Computed values

iron tantalum sulfide (Fe2TaS3) in #11 by r2SCAN+rVV10 → PDOS(EF) of iron 3d orbitals per eV per atom of Fe 0.37, PDOS(EF) of tantalum 5d orbitals per eV per atom of Ta 0.26, PDOS(EF) of sulfur 3p orbitals per eV per atom of S 0.081